When GaAlNb<sub>2</sub>Zr<sub>2</sub> (space group Imma) is calculated with MACE-MPA-0 (machine-learned potential), the cell volume V is 935.6 Å³ and the number of formula units Z is 8. We ran DFT (LDA) on InGa<sub>5</sub>NPBi<sub>4</sub> (space group Pmm2) and found that its cell volume V is 303.8 Å³, its number of atoms in the cell is 12 and its volume per atom is 25.32 Å³. We ran SCAN on RuMoNbZr (space group F-43m) and found that its cell volume V is 268.9 Å³ and its number of atoms in the cell is 16. We ran DFT-PBEsol on MgCaSr<sub>2</sub>Cl<sub>8</sub> (space group Pmmm) and found that its cell volume V (Z = 1) is 342.9 Å³. When Cu<sub>3</sub>Ti<sub>2</sub>Zr<sub>2</sub> (space group P6/mmm) is calculated with DFT-PBE, the cell volume V (Z = 1) is 112.9 Å³ and the volume per atom is 16.13 Å³. We ran MACE-MPA-0 (machine-learned potential) on W<sub>6</sub>Ta<sub>5</sub>Ti (space group Immm) and found that its cell volume V is 407.0 Å³, its number of atoms in the cell is 24 and its volume per atom is 16.96 Å³. When PtCuTe (space group P-3m1) is calculated with r²SCAN+D4, the cell volume V (6 atoms) is 113.3 Å³ and the volume per atom is 18.88 Å³. We ran r²SCAN+rVV10 on SnGaInO<sub>5</sub> (space group P2/m) and found that its cell volume V is 406.7 Å³ and its number of atoms in the cell is 32. When TiSc<sub>2</sub>O<sub>5</sub> (space group Cmc2<sub>1</sub>) is calculated with DFT-PBE, the cell volume V (32 atoms) is 408.8 Å³. When InSc<sub>2</sub>YN (space group P4/mmm) is calculated with HISS, the cell volume V is 95.43 Å³, the number of formula units Z is 1 and the volume per atom is 19.09 Å³. When Sc4HfZrN4 (space group C2/m) is calculated with DFT-r2SCAN, the cell volume V (20 atoms) is 281.3 Å³ and the volume per atom is 14.06 Å³. We ran r²SCAN+rVV10 on AcLiSb<sub>2</sub>Se (space group I4/mmm) and found that its cell volume V is 532.6 Å³ and its number of atoms in the cell is 20.